Computed values

Crystal, Space group, Method, Remark, Result
ZrRuRhGa, F-43m, DFT (PBEsol), -, polycrystalline Poisson's ratio ν (Hill average) 0.303; polycrystalline longitudinal sound velocity 5.802 km/s; polycrystalline shear wave velocity 3.083 km/s; Debye temperature derived from elastic moduli 414.9 K
Ba2AlNbO6, Fm-3m, r2SCAN meta-GGA, -, polycrystalline Poisson's ratio ν (Hill average) 0.250; polycrystalline longitudinal sound velocity 7.020 km/s; polycrystalline shear wave velocity 4.055 km/s; Debye temperature derived from elastic moduli 574.9 K
LiTiRhSn, "F-43m, cubic", DFT-LDA, -, polycrystalline Poisson's ratio ν (Hill average) 0.300; polycrystalline longitudinal sound velocity 5.603 km/s; polycrystalline shear wave velocity 2.994 km/s; Debye temperature derived from elastic moduli 407.1 K
FrKNaP, P-3m1, HSE06 hybrid DFT, doubtful: two programs disagree under PBEsol, polycrystalline Poisson's ratio ν (Hill average) 0.211
MgNbFe2, Fm-3m, MACE-MPA-0 (machine-learned potential), -, polycrystalline Poisson's ratio ν (Hill average) 0.293; polycrystalline longitudinal sound velocity 6.188 km/s; polycrystalline shear wave velocity 3.345 km/s; Debye temperature derived from elastic moduli 458.6 K